Computed values

* HgCdTe2 (Cm): r2SCAN+rVV10 S_vib at 50 K 55.6 J/(mol K), S_vib at 100 K 105.6 J/(mol K), S_vib at 200 K 168.4 J/(mol K), S_vib at 298 K 206.8 J/(mol K), S_vib at 600 K 276.0 J/(mol K), S_vib at 1000 K 326.8 J/(mol K)
* KRhF6 (R-3): r2SCAN meta-GGA S_vib at 50 K 34.4 J/(mol K), S_vib at 100 K 85.6 J/(mol K), S_vib at 200 K 168.8 J/(mol K), S_vib at 298 K 231.2 J/(mol K), S_vib at 600 K 356.0 J/(mol K), S_vib at 1000 K 455.2 J/(mol K)
* SrBe3O4 (P-62c): r2SCAN meta-GGA S_vib at 50 K 4.8 J/(mol K), S_vib at 100 K 22.4 J/(mol K), S_vib at 200 K 64.8 J/(mol K), S_vib at 298 K 105.6 J/(mol K), S_vib at 600 K 209.6 J/(mol K), S_vib at 1000 K 301.6 J/(mol K)
* Bi2(SeO3)2(SeO4) (C2/c): r2SCAN meta-GGA S_vib at 50 K 52 J/(mol K), S_vib at 100 K 134 J/(mol K), S_vib at 200 K 268 J/(mol K), S_vib at 298 K 375 J/(mol K), S_vib at 600 K 598 J/(mol K), S_vib at 1000 K 780 J/(mol K)